Simulation summary

* ThNi (space group Pnma): r²SCAN magnetic moment 0.00 μB/formula unit
* Ti4V3 intermetallic (space group P21/m, #11): r²SCAN total spin moment per formula unit 0.00 μB
* Fe3GaIn2 intermetallic (space group P4/mmm, #123): PBEsol (remark: doubtful; another spin order may be lower) total spin moment 5.69 μB per formula unit
* BaMoF6 (barium molybdenum fluoride) (space group R-3m, #166): PBEsol+U (remark: another spin order may be lower) total spin moment per formula unit 2.0 μB